Calculated properties

r2SCAN gives Co6Pt18BP3 [P4/mmm] a cell volume (28 atoms) of 403.5 Å³.
r2SCAN+U predicts that monoclinic thallium silver titanium fluoride (TlAgTiF7) [P21] has a cell volume of 304.4 Å³ and a number of atoms in the cell of 20.
PBEsol gives monoclinic manganese zinc sulfide (MnZnS2) [Cm] a cell volume (8 atoms) of 156.2 Å³.
PBE predicts that TiYSc2O6 [R32] has a cell volume (hexagonal axes, Z = 3) of 374.6 Å³.
r2SCAN gives FeCr2O4 [I41/amd] a cell volume (28 atoms) of 291.2 Å³.
r2SCAN gives LaAuS2 [P21/c] a cell volume of 370.7 Å³ and a number of atoms in the cell of 16.
EAM (force field) predicts that tetragonal intermetallic Pt2CuAl [P4/mmm] (remark: doubtful: it relaxed to a cell whose proportions differ from the given one's by over 8%) has a cell volume (Z = 1) of 55.98 Å³.
r2SCAN predicts that CaMg8O9 [Immm] has a cell volume (Z = 2) of 353.2 Å³ and a volume per atom of 9.810 Å³.